Simulation summary

Q: What does r2SCAN give for strontium dioxide (SrO2) (space group C2/c)?
A: The mean linear expansion coefficient α at 300 K is 6.245 ×10⁻⁶ K⁻¹, the mode-averaged Grüneisen parameter at T = 300 K is 0.529, the constant-pressure heat capacity (Cp) at 300 K is 62.64 J/(mol K) and the entropy at 298.15 K is 75.33 J/(mol K).
Experimentally, SrO2 (I4/mmm) has a heat capacity of 69 J/(mol K) (298 K) and a standard entropy of 13 cal/(mol K) (single crystal, 298 K).

Q: What does PBEsol+DMFT at 600 K with a fixed double counting give for C49 TiSi2 (space group Cmcm)?
A: The proportion of states on the magnetic ions at the poorer edge of the DMFT band gap, defined as 0 if the gap is absent or set by a broad band is 0.00 % and the electronic heat capacity coefficient by DMFT is 1.86 mJ/(mol K²).
As measured, TiSi2 (face-centred orthorhombic, Fddd) has a Sommerfeld coefficient of 3.36 mJ/(mol K²) (single crystal, low-temperature heat capacity).

Task: estimate the r2SCAN result for Sr3Pd2Cu4 (space group C2/m).
Answer: E_hull 46 meV atom⁻¹, cohesive energy E_c 3.50 eV/atom, DOS at the Fermi level 0.37 per eV per atom, unenhanced Sommerfeld coefficient γ 7.83 mJ/(mol K²) and crystal density 6.02 g cm⁻³

Q: What does r2SCAN give for NbCoCuAl (space group F-43m)?
A: The E_hull is 110 meV atom⁻¹, the cohesive energy E_c is 4.92 eV/atom, the DOS at the Fermi level is 0.11 per eV per atom, the unenhanced Sommerfeld coefficient γ is 1.00 mJ/(mol K²) and the crystal density is 7.49 g cm⁻³.

Task: estimate the r2SCAN result for PrPdGa (space group Pnma).
Answer: E_hull 0.0 meV atom⁻¹, DOS at the Fermi level 0.58 per eV per atom, unenhanced Sommerfeld coefficient γ 4.08 mJ/(mol K²) and crystal density 8.27 g cm⁻³

Task: estimate the r2SCAN result for YScCr2Si2C (space group Cm).
Answer: E_hull 38 meV atom⁻¹, cohesive energy E_c 5.14 eV/atom, DOS at the Fermi level 0.37 per eV per atom, unenhanced Sommerfeld coefficient γ 6.09 mJ/(mol K²) and crystal density 4.63 g cm⁻³

Task: estimate the r2SCAN+U result for MnTi2GeO6 (space group R3).
Answer: constant-volume heat capacity at 50 K 29 J/(mol K), constant-volume heat capacity at 100 K 82 J/(mol K), constant-volume heat capacity at 200 K 159 J/(mol K), constant-volume heat capacity at 298 K 197 J/(mol K), constant-volume heat capacity at 600 K 234 J/(mol K) and constant-volume heat capacity at 1000 K 244 J/(mol K)

Q: What does r2SCAN give for ZrTiW (space group Imma)?
A: The E_hull is 87 meV atom⁻¹, the cohesive energy E_c is 6.09 eV/atom, the DOS at the Fermi level is 1.26 per eV per atom, the unenhanced Sommerfeld coefficient γ is 8.94 mJ/(mol K²), the crystal density is 9.61 g cm⁻³ and the spin-orbit-corrected formation energy per atom is 0.025 eV/atom.

Task: estimate the r2SCAN result for LaZn11Al (space group C2/m).
Answer: E_hull 42 meV atom⁻¹, cohesive energy E_c 2.04 eV/atom, DOS at the Fermi level 0.22 per eV per atom, unenhanced Sommerfeld coefficient γ 6.9 mJ/(mol K²) and crystal density 7.11 g cm⁻³

Task: estimate the r2SCAN result for Ti2ZnAl (space group P4/mmm).
Answer: E_hull 1 meV atom⁻¹, cohesive energy E_c 3.96 eV/atom, DOS at the Fermi level 0.45 per eV per atom, unenhanced Sommerfeld coefficient γ 4.24 mJ/(mol K²) and crystal density 4.94 g cm⁻³

Q: What does r2SCAN give for Au4BiSb (space group F-43m)?
A: The E_hull is 103 meV atom⁻¹, the cohesive energy E_c is 3.00 eV/atom, the DOS at the Fermi level is 0.23 per eV per atom, the unenhanced Sommerfeld coefficient γ is 3.30 mJ/(mol K²), the crystal density is 14.6 g cm⁻³ and the spin-orbit-corrected formation energy per atom is 0.109 eV/atom.

Q: What does r2SCAN give for La5Ga3 (space group I4/mcm)?
A: The E_hull is 17 meV atom⁻¹, the cohesive energy E_c is 4.06 eV/atom, the DOS at the Fermi level is 0.91 per eV per atom, the unenhanced Sommerfeld coefficient γ is 17.12 mJ/(mol K²) and the crystal density is 6.27 g cm⁻³.

Task: estimate the r2SCAN result for La4Ni2In5 (space group P2/m).
Answer: E_hull 110 meV atom⁻¹, cohesive energy E_c 3.86 eV/atom, DOS at the Fermi level 0.72 per eV per atom, unenhanced Sommerfeld coefficient γ 18.8 mJ/(mol K²) and crystal density 7.12 g cm⁻³

Q: What does r2SCAN+rVV10 give for cadmium(II) selenide (CdSe) (space group R3m)?
A: The entropy of lattice vibrations at 50 K is 17.4 J/(mol K), the entropy of lattice vibrations at 100 K is 38.2 J/(mol K), the entropy of lattice vibrations at 200 K is 67.4 J/(mol K), the entropy of lattice vibrations at 298 K is 86.4 J/(mol K), the entropy of lattice vibrations at 600 K is 120.6 J/(mol K) and the entropy of lattice vibrations at 1000 K is 145.8 J/(mol K).
In experiments on CdSe (α, P63mc), the standard entropy is 86.3 J/(mol K) (298.15 K, emf).

Q: What does r2SCAN give for SrFeGa4 (space group Pmma)?
A: The E_hull is 155 meV atom⁻¹, the cohesive energy E_c is 3.23 eV/atom, the DOS at the Fermi level is 0.37 per eV per atom, the unenhanced Sommerfeld coefficient γ is 5.22 mJ/(mol K²) and the crystal density is 6.11 g cm⁻³.

Task: estimate the r2SCAN result for KYBeF6 (space group P2_1/m).
Answer: entropy of lattice vibrations at 50 K 18.0 J/(mol K), entropy of lattice vibrations at 100 K 62.1 J/(mol K), entropy of lattice vibrations at 200 K 147.6 J/(mol K), entropy of lattice vibrations at 298 K 215.1 J/(mol K), entropy of lattice vibrations at 600 K 352.8 J/(mol K) and entropy of lattice vibrations at 1000 K 463.5 J/(mol K)